Calculated properties

We ran r2SCAN+D3(BJ) on oxygen (space group P3221) and found that its conventional cell volume is 107.6 Å³ and its number of atoms in the cell is 9.
We ran r2SCAN+rVV10 on RuNi (space group P-3m1) and found that its unit cell volume is 48.59 Å³, its number of formula units Z is 2 and its volume per atom is 12.15 Å³.
When Ag2GaSbTe4 (space group Fmm2) is calculated with r2SCAN+rVV10, the volume of the conventional unit cell (Z = 4) is 1010 Å³ and the volume per atom is 31.57 Å³.
When SrCu2O2 (space group I41/amd) is calculated with rigid-ion Morse (force field) (remark: doubtful: it relaxed to a cell whose proportions differ from the given one's by over 8%), the volume of the unit cell (20 atoms) is 273.3 Å³.
We ran GGA-PBEsol on CrHf2Pd (space group Fm-3m) and found that its volume of the unit cell (16 atoms) is 264.5 Å³.
When MgAl2SiN4 (space group Pmn21) is calculated with HSE, the unit cell volume is 167.5 Å³ and the number of atoms in the cell is 16.
We ran GGA-PBEsol on Mo3Co3Ge2Si (space group P-6) and found that its cell volume is 116.0 Å³ and its number of formula units Z is 1.
When HfTi3CN2 (space group Imm2) is calculated with GGA-PBEsol, the unit-cell volume (Z = 2) is 161.8 Å³.